Calculated properties

Na2LiBiO4 (P2/c) by r²SCAN (remark: the crystal is unstable) => energy to give off O2 1.70 eV per molecule